KNaTeO3 (space group R3c) (wavelength: 1064) was studied in at 1064 nm, r²SCAN carried to HSE06's gap by Miller's rule, where its maximum phase-matched d_eff at 1064 nm equals 3.60 pm/V, its phase-matched figure of merit d_eff²/n³ at 1064 nm equals 2.723 pm²/V², its orientationally averaged second-order non-linear coefficient d for a 1064 nm pump equals 3.95 pm/V and its max. d_SHG (all polarizations parallel, λ = 1064 nm) equals 5.27 pm/V.